Simulation summary

## ZrSnGeSiO8 (P1)
MACE-MPA-0 (machine-learned potential) results
elastic Debye temperature: 236.7 K